[r2SCAN+rVV10] amorphous SiO2–P2O5 (88.9 mol% SiO2, 11.1 mol% P2O5) (remark: a learned potential made the glass): minimum thermal conductivity at 300 K (Cahill-Pohl model) = 0.99 W/m-K, Cahill-Pohl lower limit to the thermal conductivity at high T = 1.1 W/m-K, longitudinal wave velocity = 5.37 km/s, shear wave speed = 3.31 km/s
[r2SCAN+rVV10] amorphous Si75H20C5 at 2.280 g/cm³ (remark: a learned potential made the glass; the alloy has partly unmixed): minimum thermal conductivity at 300 K (Cahill-Pohl model) = 1.1 W/m-K, Cahill-Pohl lower limit to the thermal conductivity at high T = 1.4 W/m-K, longitudinal wave velocity = 7.50 km/s, shear wave speed = 4.26 km/s
[r2SCAN+rVV10] amorphous C6H20N7Si67 (2.205 g/cc) (remark: a learned potential made the glass; the alloy has partly unmixed): minimum thermal conductivity at 300 K (Cahill-Pohl model) = 1.1 W/m-K, Cahill-Pohl lower limit to the thermal conductivity at high T = 1.4 W/m-K, longitudinal wave velocity = 7.38 km/s, shear wave speed = 4.23 km/s
[r2SCAN+rVV10] amorphous C7H34Si59 (2.000 g/cc) (remark: a learned potential made the glass; the alloy has partly unmixed): minimum thermal conductivity at 300 K (Cahill-Pohl model) = 1.1 W/m-K, Cahill-Pohl lower limit to the thermal conductivity at high T = 1.4 W/m-K, longitudinal wave velocity = 6.81 km/s, shear wave speed = 3.89 km/s
[r2SCAN+rVV10] amorphous Ta2O5–ZrO2 (78.6 mol% Ta2O5, 21.4 mol% ZrO2) (remark: a learned potential made the glass): minimum thermal conductivity at 300 K (Cahill-Pohl model) = 0.77 W/m-K, Cahill-Pohl lower limit to the thermal conductivity at high T = 0.83 W/m-K, longitudinal wave velocity = 4.07 km/s, shear wave speed = 2.25 km/s
[r2SCAN+rVV10] amorphous Si0.95Al0.05O0.79N0.79 (remark: a learned potential made the glass): minimum thermal conductivity at 300 K (Cahill-Pohl model) = 1.4 W/m-K, Cahill-Pohl lower limit to the thermal conductivity at high T = 1.9 W/m-K, longitudinal wave velocity = 8.38 km/s, shear wave speed = 4.91 km/s
[r2SCAN+rVV10] amorphous Sn47In40Ga13 oxide (remark: a learned potential made the glass): minimum thermal conductivity at 300 K (Cahill-Pohl model) = 0.94 W/m-K, Cahill-Pohl lower limit to the thermal conductivity at high T = 1.1 W/m-K, longitudinal wave velocity = 5.18 km/s, shear wave speed = 2.59 km/s
[r2SCAN+rVV10] amorphous Ge20Sb13Te67 (remark: a learned potential made the glass; its conductivities tend to be high): minimum thermal conductivity at 300 K (Cahill-Pohl model) = 0.25 W/m-K, Cahill-Pohl lower limit to the thermal conductivity at high T = 0.26 W/m-K, longitudinal wave velocity = 2.33 km/s, shear wave speed = 1.26 km/s
[r2SCAN+rVV10] amorphous Si0.88Ca0.12O0.73N0.76 (remark: a learned potential made the glass): minimum thermal conductivity at 300 K (Cahill-Pohl model) = 1.3 W/m-K, Cahill-Pohl lower limit to the thermal conductivity at high T = 1.7 W/m-K, longitudinal wave velocity = 7.65 km/s, shear wave speed = 4.38 km/s
[r2SCAN+rVV10] amorphous Ta2O5–Al2O3–HfO2 (38.4 mol% Ta2O5, 21.6 mol% Al2O3, 40 mol% HfO2) (remark: a learned potential made the glass): minimum thermal conductivity at 300 K (Cahill-Pohl model) = 0.87 W/m-K, Cahill-Pohl lower limit to the thermal conductivity at high T = 0.95 W/m-K, longitudinal wave velocity = 4.48 km/s, shear wave speed = 2.45 km/s
[r2SCAN+rVV10] amorphous In36Al26Ga24Sn14 oxide (remark: a learned potential made the glass): minimum thermal conductivity at 300 K (Cahill-Pohl model) = 1.0 W/m-K, Cahill-Pohl lower limit to the thermal conductivity at high T = 1.2 W/m-K, longitudinal wave velocity = 5.68 km/s, shear wave speed = 2.87 km/s
[r2SCAN+rVV10] amorphous Ge23Sb23Se54 (at.%) (remark: a learned potential made the glass; its conductivities tend to be high): minimum thermal conductivity at 300 K (Cahill-Pohl model) = 0.29 W/m-K, Cahill-Pohl lower limit to the thermal conductivity at high T = 0.29 W/m-K, longitudinal wave velocity = 2.39 km/s, shear wave speed = 1.30 km/s